rhombohedral Na2 Nb1 O6 Ta1 [R3, rhombohedral] / LDA / theoretical bandgap 4.21 eV
trigonal Br9 Cs3 Sn2 [P3m1, trigonal] / r2SCAN+rVV10 / theoretical bandgap 0.89 eV
rock salt lithium chloride / GW (G₀W₀@PBE) / theoretical bandgap 9.16 eV; vs experiment: band gap = 9.4 eV (NaCl structure)
trigonal Hf2 N2 S1 [P-3m1, trigonal], at a pressure of 9 GPa / HSE06@PBE / theoretical bandgap 1.86 eV
Na2H4Te2O7 [P-1] / G0W0 with spin-orbit coupling / theoretical bandgap 6.18 eV
monoclinic Al2 In1 N4 Y1 [P2/m, monoclinic] / GGA-PBE / theoretical bandgap 1.48 eV
GePbCSn [P-4m2], -1.6% biaxial strain in the (001) plane / GGA-PBE / theoretical bandgap 0.00 eV
BaPbBr4 [P321] / r2SCAN+rVV10 / theoretical bandgap 2.84 eV